Simulation summary

crystal	symmetry	system	method	remark	result
C12H14N6Ni	P-1, no. 2	-	r²SCAN+rVV10 shifted to the HSE06 gap	-	E_onset (direct absorption, α = 1/μm) 4.50 eV; calculated blueshift of the absorption onset from the bandgap 0.01 eV; E_onset (direct absorption, α = 10/μm) 4.67 eV; absorption coefficient at 589 nm from direct transitions 0.00 per μm; η_max of an ideal 0.5 μm thick solar cell (direct transitions only) 0.0 %
Ti7As2S2	Imm2, no. 44	Cl(S) defect, 1 in 6	DFT-PBEsol	-	substitution energy E_sub 2.20 eV
Al4AsO3	I4/mmm, no. 139	-	DFT-r2SCAN	-	lowest optical phonon frequency at Γ (imaginary shown as negative) -376.1 cm⁻¹
magnesium aluminum selenide MgAl2Se4	I-4, no. 82	-	DFT-HSE06	-	high-frequency relative permittivity 4.97; real part of the refractive index 2.23; linear birefringence 0.031; normal-incidence reflectivity from ε∞ 0.145; optical polarizability 23.9 Å³ per formula unit
strontium gallium oxide SrGa4O7	C2/c, no. 15	Sr diffusion via vacancies, ion charge: 2, path: the easiest	r²SCAN on a learned potential's paths	-	migration energy barrier 3.44 eV
Sr-Mg-Zn compound Sr2Mg2Zn3	C2/m, no. 12	-	DFT-r2SCAN	-	(ρλ)_max (worst transport axis) 26.9 ×10⁻¹⁶ Ω m²
cobalt nickel silicide CoNiSi4	P4/mmm, no. 123	-	DFT-r2SCAN	-	3d-projected local density of states at the Fermi level per eV per cobalt atom 0.22; 3d-projected local density of states at the Fermi level per eV per nickel atom 0.11; 3p-projected local density of states at the Fermi level per eV per silicon atom 0.12
C14H14Br2NbO4	C2/c, no. 15	-	r²SCAN+rVV10	-	mean Bader charge on niobium atoms 1.83 e; mean Bader charge on hydrogen atoms 0.11 e; mean Bader charge on carbon atoms 0.18 e; mean Bader charge on oxygen atoms -1.19 e; mean Bader charge on bromine atoms -0.59 e
zinc-blende GaAs	F-43m	Bi on As's site, in the growth that favours it most	r²SCAN with HSE06 band edges	-	formation energy with the Fermi level at midgap 0.55 eV
Er5Ge3C	P6_3/mcm, no. 193	(10-11) facet, terminated by Er over ErGe and, on the other side, terminated by C over Er	DFT-r2SCAN	-	surface energy γ̄ (mean of top and bottom surfaces) 1.27 J/m^2; average of the principal surface stresses (mean of both faces, tension positive) 0.8 N/m
scandium iridium silicide ScIr3Si7	R-3c, no. 167	-	r²SCAN with spin–orbit coupling	The undoped crystal's own electrons and holes change the coefficient by 10 μV/K or more up to 10²⁰ per cm³ at 300 K, up to 10²⁰ at 600 K and up to 10²⁰ at 900 K, and the second set's often at heavier doping and lower temperature too. Those values, of which some even have their sign reversed, hang on the overlap, and on giving electrons and holes the same relaxation time. HSE06 gives these bands no gap	σaa/τ at zero doping and T = 300 K 12 ×10¹⁸ per Ω m s; σaa/τ at zero doping and T = 600 K 15 ×10¹⁸ per Ω m s; σaa/τ at zero doping and T = 900 K 18 ×10¹⁸ per Ω m s; σcc/τ at zero doping and T = 300 K 9.7 ×10¹⁸ per Ω m s; σcc/τ at zero doping and T = 600 K 11 ×10¹⁸ per Ω m s; σcc/τ at zero doping and T = 900 K 13 ×10¹⁸ per Ω m s
BeF2(10-10) (P3_121)/MgTe(10-10) (P6_3mc)	-	-	r²SCAN+rVV10	-	work of separation W_sep 0.694 J/m^2; shortest interatomic distance across the interface 1.90 Å; potential step due to the interface dipole -0.663 eV
La-Mg-Tl compound LaMgTl	P-62m, no. 189	-	DFT-r2SCAN	-	G 34.8 GPa; Young's modulus (Y) 85.1 GPa; Poisson ratio 0.22; crystallographic density Dx 7.10 g/cc; modulus of hydrostatic compression 50.7 GPa; universal anisotropic index 0.32
NaReBr6	C2/m	-	r²SCAN+rVV10	-	V/N 29.1 A^3/atom
bismuth selenide BiSe2	C2/m, no. 12	negative charge carriers (e⁻)	HSE06 with spin–orbit coupling	-	Seebeck coefficient α for a doping density of 1e+18/cm³ at 300 K -317 μV K⁻¹; Seebeck coefficient α for a doping density of 1e+19/cm³ at 300 K -147 μV K⁻¹; Seebeck coefficient α for a doping density of 1e+20/cm³ at 300 K -91 μV K⁻¹; Seebeck coefficient α for a doping density of 1e+21/cm³ at 300 K -31 μV K⁻¹
MgSb2F12	P-1, no. 2	-	r²SCAN+rVV10	-	one-dimensional rms displacement of Mg atoms at 0 K 0.053 Å; one-dimensional rms displacement of Sb atoms at 0 K 0.036 Å; one-dimensional rms displacement of F atoms at 0 K 0.065 Å
Ag2Ga2Se3S	C2, no. 5	Mn(Ga) defect	r²SCAN with HSE06 band edges	further charges may be stable	number of unpaired spins in charge state 0 4; number of unpaired spins in charge state -1 5
wurtz-stannite Ag2CdGeS4	-	Sr(Ag) defect	r²SCAN with HSE06 band edges	further charges may be stable	(+/0) CTL above the VBM 1.73 eV; (+/0) CTL below the CBM 0.03 eV
lithium thallium gold telluride LiTl2AuTe2	Ibam, no. 72	-	r²SCAN+rVV10	-	ΔHf -0.42 eV/atom
Ta-Fe-Al compound TaFe2Al	P4/mmm, no. 123	-	DFT-HSE06	-	lowest optical phonon frequency at Γ (imaginary shown as negative) 179.6 cm⁻¹
Au-Cu-Zn compound AuCuZn2	Pmmn, no. 59	-1.6% biaxial strain in the (001) plane	PET-OMat-S (machine-learned potential)	-	ΔE vs. the undeformed cell 2.583 meV/atom; avg. in-plane stress (+ = tension) -1.766 GPa
GeS	P63mc	-	r²SCAN+rVV10	without LO-TO splitting	highest Γ-point phonon frequency 378 cm⁻¹
nickel germanide Ni3Ge2	R-3m, no. 166	-	DFT-r2SCAN	-	magnetization M 0.00 μ_B/atom
niobium manganese phosphide NbMn4P2	P4_2/mnm, no. 136	(100) facet, 10.0 Å film	DFT-PBEsol	doubtful	γ_surf 2.65 J/m^2